crystal	symmetry	functional	remark	result
Sn2SSeTe2	P3m1	LDA	-	volume of the conventional unit cell 152.8 Å³; number of atoms in the cell 6
Nb2CO	R-3m	PBEsol	-	unit cell volume (hexagonal axes) 134.6 Å³; number of formula units Z 3
Ta$_4$Co$_3$Ni	No. 38	HSE06	-	unit-cell volume 223.5 Å³; number of formula units Z 2; volume per atom 13.97 Å³
Bi2MgO6	P42/mnm	r²SCAN+rVV10	-	volume of the conventional unit cell 226.8 Å³; number of formula units Z 2
Mg4ZnHgAs4	P3m1	TPSS	-	volume of the unit cell 211.3 Å³; number of formula units Z 1
Pt$_2$Ni$_2$GeSi$_3$	No. 6	PET-OMat-S (machine-learned potential)	-	unit cell volume (8 atoms) 112.5 Å³; volume per atom 14.06 Å³
pyrochlore neodymium zirconium oxide	-	r²SCAN+D3	-	unit cell volume 1219 Å³; number of atoms in the cell 88; volume per atom 13.85 Å³
Ta$_2$Nb$_4$C$_3$	No. 164	rev-vdW-DF2	-	cell volume (9 atoms) 126.5 Å³
Ga5N2P3	Imm2	r2SCAN	-	unit cell volume 325.4 Å³; number of formula units Z 2
SiGe	No. 166	PW91	-	cell volume (hexagonal axes) 265.5 Å³; number of formula units Z 6
Ni4Au2Cu3	C2/m	PBEsol	-	unit cell volume 219.0 Å³; number of formula units Z 2
Na$_3$Fe$_3$PtO$_8$	No. 166	PBEsol	not the ground state; doubtful: the cells may be in different spin or electronic states, so their differences needn't come from the stated change	unit cell volume (hexagonal axes, 45 atoms) 511.5 Å³
Sn$_3$Sc$_2$Se$_3$Te$_3$	No. 12	PBEsol	-	unit cell volume 602.2 Å³; number of formula units Z 2
NaV$_2$HSe$_2$	No. 12	r²SCAN+rVV10	-	unit cell volume 211.2 Å³; number of formula units Z 2; volume per atom 17.60 Å³
Co$_3$Au$_3$O$_8$	No. 155	PBEsol	-	unit cell volume (hexagonal axes, Z = 3) 487.6 Å³
Rb4H4TeS3	Cm	MACE-MPA-0+D3(BJ) (machine-learned potential)	-	unit cell volume 608.3 Å³; number of formula units Z 2
Ag2Al2TeSe3	Fmm2	PET-OMat-S+D3(BJ) (machine-learned potential)	-	unit-cell volume (32 atoms) 817.0 Å³
CdZnS$_2$	No. 156	MACE-MPA-0 (machine-learned potential)	-	unit cell volume 92.53 Å³; number of formula units Z 1
RbNa$_2$Ba$_2$H$_5$Br$_2$	No. 139	r2SCAN	-	conventional cell volume 530.2 Å³; number of formula units Z 2
Ti$_3$Nb$_3$SnSb	No. 146	PBE	-	volume of the unit cell (hexagonal axes, Z = 3) 443.9 Å³
Cs$_6$Au$_2$I$_3$Cl	No. 12	r²SCAN+rVV10	-	cell volume 1198 Å³; number of formula units Z 2
Na$_4$Fe(P$_3$O$_9$)$_2$·2H$_2$O	No. 2	r²SCAN+U	-	cell volume V (Z = 1) 443.1 Å³
chalcopyrite beryllium silicon nitride	-	PBEsol	-	cell volume V 133.4 Å³; number of formula units Z 4; volume per atom 8.336 Å³
CdHgSSe	No. 156	AM05	-	unit cell volume 108.6 Å³; number of formula units Z 1
lanthanum hexaboride (LaB$_6$)	No. 221	CHGNet 0.3.0 (machine-learned potential)	-	unit cell volume (7 atoms) 71.86 Å³; volume per atom 10.27 Å³
NaCl-type scandium monoarsenide	-	r2SCAN	-	cell volume V 164.1 Å³; number of formula units Z 4
CoRu	Pmma	r2SCAN	-	conventional cell volume (Z = 2) 48.52 Å³
Ta$_5$Al$_3$B	No. 193	PBE	-	unit cell volume (Z = 2) 284.4 Å³
WCr$_{22}$C$_6$	No. 225	r2SCAN	-	unit-cell volume (Z = 4) 1233 Å³; volume per atom 10.63 Å³
CsRbLi$_2$Hg$_2$Te$_4$	No. 35	PBEsol	-	conventional cell volume 682.5 Å³; number of formula units Z 2; volume per atom 34.12 Å³
Ba$_{15}$Ru$_3$O$_{19}$	No. 47	r2SCAN	-	volume of the conventional unit cell 708.2 Å³; number of formula units Z 1; volume per atom 19.14 Å³
Mg10TiSnO8(BO3)4	C2/m	HSE06	-	volume of the conventional unit cell 1390 Å³; number of formula units Z 4